compound & symmetry & case & method & result \\
\hline
SrLa2Ag & P4mm & neutral La vacancy defect (next to 4 Ag, 8 La and 1 Sr), 32-atom host supercell, chemical potentials taken from the elemental phases & r2SCAN+SOC & formation energy 1.31 eV \\
BaCuTeF & P4/nmm & - & HSE06, corrected for spin-orbit coupling & formation energy -2.13 eV/atom \\
ZnSn2O2(PO4)2 & Fdd2 & - & r2SCAN shifted to the HSE06 gap & refractive index at long wavelengths 1.72; electronic permittivity 2.96; refractive index at 589 nm 1.74; birefringence at long wavelengths 0.034; birefringence at 589 nm 0.035; Abbe number 52 \\
FeS & P63/mmc & - & MS-PBEl & density of states within about 0.2 eV of the Fermi level 0.709 states/eV per atom \\
CaIrGe3 & I4mm & - & DFT (r2SCAN) & absorption of a small sphere in water (400 to 700 nm) 16 μm²/μm³; absorption of a small sphere in water (700 to 1350 nm) 4.1 μm²/μm³ \\
Ni2B & I4/mcm & -2% equibiaxial strain in (001) & DFT (r2SCAN) & strain normal to the (001) plane 1.917 % \\
Sr3Ge2O7 & I4/mmm & at 600 K & DFT (r2SCAN) & median free path (heat carriers) 13 nm; median speed (heat carriers) 3.6 km/s; median lifetime (heat carriers) 3.7 ps \\
Ba3Au4Zn2In2 & P-3m1 & - & DFT (r2SCAN) & plasma frequency 3.64 eV; rms Fermi velocity 5.09 ×10⁵ m/s; resistivity times mean free path 22.3 ×10⁻¹⁶ Ω m²; lowest plasma frequency 2.21 eV; highest plasma frequency 4.18 eV; resistivity times mean free path along best axis 18.2 ×10⁻¹⁶ Ω m² \\
Hf4Se & I-42d & - & DFT (r2SCAN) & nearest neighbours (Hf–Se) 2.69 Å \\
NiSnIn & Imma & - & r2SCAN+rVV10 & formation energy -0.05 eV/atom \\
Na3Sr(O2)4 & Fmmm & - & hybrid DFT (HSE06) & computed gap of one spin 5.44 eV \\
HfAgZn2 & Fm-3m & - & PET-OMat-S (machine-learned potential) & lowest optical phonon at the zone centre (negative if imaginary) 106.4 cm⁻¹ \\